Calculated properties

According to DFT-r2SCAN, the (001) facet of BiZr in #198 (film thickness 8.6 Å) has a N(E) within ~0.4 eV of E$_{F}$ of 0.586 states/eV per atom.
According to DFT-HSE06, a neutral Zr-on-Ti antisite (site 1 of 2) in Zr4Ti3N7 in P-1 (28-atom cell) has a N(E) within ~0.4 eV of E$_{F}$ of 0.310 states/eV per atom.
At the DFT-HSE06 level, PbCo$_{2}$La$_{2}$Ge$_{3}$Si$_{2}$ in #8 shows a N(E) within ~0.4 eV of E$_{F}$ of 0.277 states/eV per atom.
According to DFT-PBEsol, Pb substituting for La in La2NiO4 in Cmce (12.5% Pb) has a N(E) within ~0.4 eV of E$_{F}$ of 0.223 states/eV per atom and a spin polarisation of the electronic states near the Fermi level of -30.21 %.
At the DFT-r2SCAN level, a Zr dopant on a Hf site (site 2 of 2) in NbTa$_{5}$Hf$_{2}$C$_{8}$ in #160 (x_Zr = 25%) shows a N(E) within ~0.4 eV of E$_{F}$ of 0.273 states/eV per atom.
At the BEEF-vdW level, a neutral In-site vacancy (next to 4 Sb) in In$_{3}$NSb$_{2}$ in #119 (simulation box of 30 atoms) shows a N(E) within ~0.4 eV of E$_{F}$ of 0.296 states/eV per atom.
At the DFT-PBEsol level, Ga$_{12}$W in #204 shows a N(E) within ~0.4 eV of E$_{F}$ of 0.317 states/eV per atom.
At the DFT-r2SCAN level, a neutral H interstitial defect in WTa$_{6}$C$_{7}$ in #2 (simulation box of 42 atoms) shows a N(E) within ~0.4 eV of E$_{F}$ of 0.308 states/eV per atom.
At the BEEF-vdW level, NiCo$_{3}$Lu$_{2}$Si$_{4}$ in #21 shows a N(E) within ~0.4 eV of E$_{F}$ of 0.640 states/eV per atom.
According to LAK, a neutral C antisite on the N site in Ti$_{4}$C$_{3}$N in #221 (simulation box of 32 atoms) has a N(E) within ~0.4 eV of E$_{F}$ of 0.203 states/eV per atom.
According to DFT-r2SCAN, nickelphosphide (trinickel phosphide) has a N(E) within ~0.4 eV of E$_{F}$ of 0.617 states/eV per atom.
According to vdW-DF2, a Mn dopant on a Nb site (6-fold site) in Nb$_{3}$Si$_{2}$ in #127 (1-in-18 replacement) has a N(E) within ~0.4 eV of E$_{F}$ of 0.590 states/eV per atom, a spin polarisation of the electronic states near the Fermi level of -0.44 %, a net magnetic moment of the simulation cell (spin only) of 3.357 Bohr magnetons and a maximum spin magnetic moment on a single atom of 2.833 Bohr magnetons.
According to DFT (LDA), Sn$_{3}$TaS$_{5}$TeSe$_{2}$ in #6 has a N(E) within ~0.4 eV of E$_{F}$ of 0.233 states/eV per atom.
At the rev-vdW-DF2 level, a neutral Y vacancy in YCu2As2 in P-3m1 (30-atom cell) shows a N(E) within ~0.4 eV of E$_{F}$ of 0.519 states/eV per atom.
At the DFT (LDA) level, Pd$_{2}$Co$_{6}$SiGe$_{3}$ in #156 (using the Co$_{6}$Ni$_{2}$SiGe$_{3}$ cell parameters) shows a N(E) within ~0.4 eV of E$_{F}$ of 0.864 states/eV per atom.
At the HSEsol level, a Rh dopant on a Zr site (6-fold site) in hexagonal zirconium(II) oxide (1-in-18 replacement) shows a N(E) within ~0.4 eV of E$_{F}$ of 0.128 states/eV per atom.
According to vdW-DF2, Ti2V2SSe7 in P3m1 (on the lattice of Ti2Mo2SSe7) has a N(E) within ~0.4 eV of E$_{F}$ of 0.459 states/eV per atom, a spin polarisation of the electronic states near the Fermi level of -13.04 % and a maximum spin magnetic moment on a single atom of 1.137 Bohr magnetons.
At the MS0 level, Hf3Ti2Se9Te in P3m1 (at 3 GPa) shows a N(E) within ~0.4 eV of E$_{F}$ of 0.208 states/eV per atom.
At the DFT-PBEsol level, plutonium in #176 (remark: doubtful) shows a N(E) within ~0.4 eV of E$_{F}$ of 2.975 states/eV per atom, a spin polarisation of the electronic states near the Fermi level of 46.95 % and a maximum spin magnetic moment on a single atom of 3.118 Bohr magnetons.
At the DFT-HSE06 level, AlZr$_{3}$C in #221 (remark: doubtful: the average over energy may be far from the value at the Fermi level itself, and can even change the other way) shows a N(E) within ~0.4 eV of E$_{F}$ of 0.379 states/eV per atom.
According to DFT-HSE06, a Co dopant on a Pt site in In$_{6}$Pt in #123 (1-in-4 replacement) has a N(E) within ~0.4 eV of E$_{F}$ of 0.435 states/eV per atom.
According to r2SCAN-L, antiperovskite AlLu$_{3}$C has a N(E) within ~0.4 eV of E$_{F}$ of 0.264 states/eV per atom.
According to DFT-HSE06, a neutral Mo antisite on the vanadium site in Mo$_{2}$V in #63 (simulation box of 36 atoms) has a N(E) within ~0.4 eV of E$_{F}$ of 0.459 states/eV per atom.
At the rVV10 level, Au$_{8}$La$_{2}$SrBa in #71 shows a N(E) within ~0.4 eV of E$_{F}$ of 0.579 states/eV per atom.